First-principles data

## Hf2RuB2 (P4/mbm)
r2SCAN meta-GGA results
E above hull: 83 meV atom⁻¹
cohesive energy per atom: 7.19 eV/atom
density of states at the Fermi level: 0.27 per eV per atom
γ_band: 3.15 mJ/(mol K²)
ρ_calc: 12.51 g/cm3
DFT+SOC formation energy: -0.909 eV/atom

## Ge–Sb–Se glass (15 at.% Ge, 20 at.% Sb and 65 at.% Se)
r2SCAN+rVV10 results
remark: a learned potential made the glass
vibrational entropy at 300 K: 5.10 k_B per atom
ZPE: 25.3 meV atom⁻¹

## Au2Zn5 (C2/c)
r2SCAN meta-GGA results
E above hull: 26 meV atom⁻¹
cohesive energy per atom: 2.19 eV/atom
density of states at the Fermi level: 0.29 per eV per atom
γ_band: 4.83 mJ/(mol K²)
ρ_calc: 10.55 g/cm3
DFT+SOC formation energy: -0.175 eV/atom

## MgRuIr6 (P4/mmm)
r2SCAN meta-GGA results
E above hull: 27 meV atom⁻¹
cohesive energy per atom: 6.48 eV/atom
density of states at the Fermi level: 0.68 per eV per atom
γ_band: 12.88 mJ/(mol K²)
ρ_calc: 18.65 g/cm3
DFT+SOC formation energy: -0.138 eV/atom

## Fe4IrAl5 (P4/mmm)
PBEsol+DMFT results
Sommerfeld coefficient γ: 46.04 mJ/(mol K²)

## VNiCoGa (F-43m), on the lattice of VIrCoGa
PBEsol+DMFT results
Sommerfeld coefficient γ: 34.544 mJ/(mol K²)

## La2Pt3Zn5 (Ibam)
r2SCAN meta-GGA results
E above hull: 36 meV atom⁻¹
cohesive energy per atom: 4.00 eV/atom
density of states at the Fermi level: 0.43 per eV per atom
γ_band: 10.1 mJ/(mol K²)
ρ_calc: 10.31 g/cm3
DFT+SOC formation energy: -0.759 eV/atom

## Ti3CSe (Cmcm)
r2SCAN meta-GGA results
E above hull: 0.0 meV atom⁻¹
cohesive energy per atom: 5.86 eV/atom
density of states at the Fermi level: 0.43 per eV per atom
γ_band: 5.05 mJ/(mol K²)
ρ_calc: 5.64 g/cm3

## A15 Cr3Ir
r2SCAN meta-GGA results
Cv(50 K): 18.8 J/(mol K)
Cv(100 K): 54.4 J/(mol K)
Cv(200 K): 84.0 J/(mol K)
Cv(298 K): 92.0 J/(mol K)
Cv(600 K): 97.6 J/(mol K)
Cv(1000 K): 99.2 J/(mol K)

## VNi3 (I4/mmm), on the lattice of TaNi3
PBEsol+DMFT results
Sommerfeld coefficient γ: 9.248 mJ/(mol K²)

## NdNi2Al3 (P6/mmm)
r2SCAN meta-GGA results
E above hull: 28 meV atom⁻¹
density of states at the Fermi level: 0.56 per eV per atom
γ_band: 7.86 mJ/(mol K²)
ρ_calc: 5.81 g/cm3

## LaYIr (C2/m)
r2SCAN meta-GGA results
E above hull: 45 meV atom⁻¹
cohesive energy per atom: 5.74 eV/atom
density of states at the Fermi level: 1.05 per eV per atom
γ_band: 7.41 mJ/(mol K²)
ρ_calc: 8.65 g/cm3
DFT+SOC formation energy: -0.671 eV/atom